Simulation summary

| formula | space group | method | remark | result |
|---|---|---|---|---|
| In<sub>5</sub>AlP<sub>6</sub> | R3 | GGA-PBEsol | - | cell volume (hexagonal axes, 36 atoms) 877.4 Å³ |
| In<sub>5</sub>P<sub>4</sub>Sb | Imm2 | GGA-PBE | - | unit cell volume 564.1 Å³; number of formula units Z 2 |
| La<sub>2</sub>PdMgSb<sub>2</sub>O<sub>2</sub> | P-4m2 | MACE-MPA-0 (machine-learned potential) | - | cell volume V 170.9 Å³; number of formula units Z 1 |
| RhSbO4 | I41md | r²SCAN+rVV10 | - | unit cell volume 266.2 Å³; number of formula units Z 4 |
| fcc ruthenium | - | LDA | - | unit cell volume (4 atoms) 52.27 Å³ |
| C15 TiCo<sub>2</sub> | - | SevenNet-0 (machine-learned potential) | - | unit cell volume (Z = 8) 294.2 Å³ |
| BaCdTe<sub>2</sub> | C2/c | HSE | - | volume of the unit cell (Z = 16) 2486 Å³; volume per atom 38.84 Å³ |
| BaPt2Cd2 | I4/mmm | r²SCAN+rVV10 | - | cell volume V 234.0 Å³; number of formula units Z 2 |
| Ba<sub>2</sub>AlAsSe<sub>6</sub> | P4/mmm | PET-OMat-S (machine-learned potential) | - | unit cell volume 272.0 Å³; number of formula units Z 1; volume per atom 27.20 Å³ |
| BaMgC<sub>2</sub>O<sub>6</sub> | R-3 | r²SCAN | - | volume of the conventional unit cell (hexagonal axes, 30 atoms) 365.4 Å³ |
| H<sub>3</sub>GaNF<sub>3</sub> | Aem2 | WC | - | volume of the unit cell (32 atoms) 286.5 Å³ |
| Cr5Ni | Cmmm | GGA-PBEsol | doubtful | cell volume (12 atoms) 134.4 Å³ |
| Nb<sub>2</sub>PdSe<sub>4</sub> | C2/m | GGA-PBEsol | - | cell volume (14 atoms) 268.5 Å³ |
| ZnAlPS | R3m | r²SCAN | - | cell volume V (hexagonal axes, Z = 3) 240.6 Å³; volume per atom 20.05 Å³ |
| AlScIn2N4 | P2/m | PET-OMAD-S (machine-learned potential) | - | conventional cell volume 89.41 Å³; number of formula units Z 1 |
| MgMnAu<sub>3</sub>Sn | R3m | r²SCAN | not the ground state | conventional cell volume (hexagonal axes, 18 atoms) 350.6 Å³ |